Calculated properties

| Crystal | Symmetry | Functional | Result |
|---|---|---|---|
| FeO6Pb2Zn | #146 | PET-OMat-S (machine-learned potential) | volume of the conventional unit cell (hexagonal axes) 391.1 Å³; number of atoms in the cell 30; volume per atom 13.04 Å³ |
| B3La2Na3O9 | #5 | DFT-r2SCAN | cell volume V (Z = 2) 424.0 Å³; volume per atom 12.47 Å³ |
| InMn6Mo3Si2 | #71 | DFT-r2SCAN | unit cell volume (24 atoms) 344.4 Å³; volume per atom 14.35 Å³ |
| Ga3S2SeTe3Tl3 | #1 | rVV10 | volume of the unit cell 362.4 Å³; number of formula units Z 1 |
| Re3Tc5OsGe | Pm | DFT-r2SCAN | unit cell volume (Z = 1) 142.9 Å³ |
| Ge2Si2TiZr | #5 | DFT-PBEsol | unit-cell volume 190.4 Å³; number of formula units Z 2 |
| ReSTe | #216 | PET-OMAD-S (machine-learned potential) | unit-cell volume (48 atoms) 1012 Å³; volume per atom 21.09 Å³ |
| Mo6GaSb | Pm-3 | PET-OMAD-S (machine-learned potential) | cell volume 124.0 Å³; number of formula units Z 1 |
| wurtzite mercury telluride | - | DFT-PBE | unit cell volume (Z = 2) 147.7 Å³ |
| Fe3O16P4V | #6 | r²SCAN+U | cell volume V 277.0 Å³; number of formula units Z 1 |
| SnSi3 | P3m1 | DFT (LDA) | unit cell volume 91.17 Å³; number of formula units Z 1 |
| CI2Sc2 | #164 | r²SCAN+rVV10 | cell volume V (Z = 1) 115.6 Å³; volume per atom 23.13 Å³ |
| GaInPSb | #160 | MACE-MPA-0 (machine-learned potential) | cell volume V (hexagonal axes) 343.9 Å³; number of formula units Z 3 |
| PbSi4C5 | R3m | GFN1-xTB (tight binding) | conventional cell volume (hexagonal axes) 369.7 Å³; number of formula units Z 3; volume per atom 12.32 Å³ |
| Na2SnMg2Te4 | C2/m | PET-OMat-S (machine-learned potential) | cell volume V 591.7 Å³; number of formula units Z 2; volume per atom 32.87 Å³ |
| AlFHgS | #156 | DFT (LDA) | unit cell volume (4 atoms) 85.09 Å³ |
| LiY2AgS4 | P2/m | DFT-r2SCAN | cell volume (Z = 1) 168.4 Å³ |
| AgFe2KTe4 | #3 | DFT-r2SCAN | unit-cell volume 265.7 Å³; number of atoms in the cell 8 |
| AlNTi2 MAX phase | - | DFT-PBEsol | volume of the unit cell 103.0 Å³; number of formula units Z 2 |
| silica (SiO2) | #62 | MACE-MPA-0+D3(BJ) (machine-learned potential) | unit cell volume 102.5 Å³; number of formula units Z 4 |
| AgRuSc2 | #225 | r²SCAN+rVV10 | conventional cell volume (Z = 4) 281.9 Å³; volume per atom 17.62 Å³ |
| Cl6Cs2Ta | #225 | rev-vdW-DF2 | unit cell volume (36 atoms) 1067 Å³ |
| AuHfNi2Zr | #65 | DFT-PBEsol | cell volume 313.7 Å³; number of atoms in the cell 20 |
| BrCoO6Sr | #149 | DFT-PBEsol | volume of the unit cell (Z = 1) 111.8 Å³ |